DFT results

We ran r2SCAN + spin-orbit coupling on holes in orthorhombic BaCu2SiS4 (I222, orthorhombic) and found that its peak thermoelectric power factor per relaxation time at 300 K is 3.3 ×10¹⁰ W/(m K² s), its peak thermoelectric power factor per relaxation time at 600 K is 8.7 ×10¹⁰ W/(m K² s) and its peak thermoelectric power factor per relaxation time at 900 K is 14 ×10¹⁰ W/(m K² s).